First-principles data

Na<sub>2</sub>ZnBr<sub>4</sub> (space group Pnma) by r2SCAN+rVV10 (remark: without LO-TO splitting) -> highest optical phonon frequency at Γ 234 cm⁻¹
chalcopyrite cadmium tin arsenide (space group I-42d), +1% strain applied along the [110] axis by r2SCAN -> lowest zone-centre optic mode frequency (negative when imaginary) 44.83 cm⁻¹